Simulation summary

Crystal, Symmetry, Method, Absorption cross section per unit volume of a small sphere in water from 400 to 700 nm [μm²/μm³], Absorption cross section per unit volume of a small sphere in water from 700 to 1350 nm [μm²/μm³]
Ba₂CaYSe₄, "P2/m, #10", r2SCAN+rVV10, 1.2, 23
Sc₅SbSe₅, "C2/m, #12", DFT-r2SCAN, 9.0, 14
SrNi₄Si₆, "I4̄2m, #121", DFT-r2SCAN, 11, 6.4
Hf₄Ru₃Pd, "Pmmm, #47", DFT-r2SCAN, 14, 6.3